Calculated properties

r²SCAN predicts that GeTe₂ (I4̄2d) has a hole polaron binding energy (Fröhlich model) of 6 meV and a binding energy Eb of the Frohlich electron polaron of 6 meV.